DFT results

Q: What does r2SCAN meta-GGA give for CaSr₄B₃N₆ (space group Im3̄m)?
A: The unscreened plasma energy of free electrons is 1.97 eV, the lowest plasmon is 1.24 eV, the width of clear window above plasmon is 0.00 eV, the sunlight absorbed by an opaque piece is 79 %, the daylight through a 10 nm film is 94 % and the mean interband ε2 from 800 to 2500 nm is 3.6.

Q: What does r2SCAN meta-GGA give for BiGa₃In (space group C2/m)?
A: The unscreened plasma energy of free electrons is 5.62 eV, the least unscreened plasma energy over polarisations is 4.34 eV, the lowest plasmon is 13.08 eV, the plasmonic quality −ε1/ε2 at 633 nm is 1.3, the sunlight absorbed by an opaque piece is 17 % and the daylight through a 10 nm film is 12 %.

Task: estimate the r2SCAN meta-GGA result for Ta15Nb (space group Cmmm).
Answer: unscreened plasma energy of free electrons 7.77 eV, least unscreened plasma energy over polarisations 7.33 eV, lowest plasmon 21.74 eV, plasmonic quality −ε1/ε2 at 633 nm 0.69, sunlight absorbed by an opaque piece 32 % and daylight through a 10 nm film 46 %

Q: What does r2SCAN meta-GGA give for La2Pd3Zn (space group Fmmm)?
A: The unscreened plasma energy of free electrons is 3.53 eV, the least unscreened plasma energy over polarisations is 3.04 eV, the lowest plasmon is 10.34 eV, the sunlight absorbed by an opaque piece is 45 %, the daylight through a 10 nm film is 32 % and the width of hyperbolic range is 0.00 eV.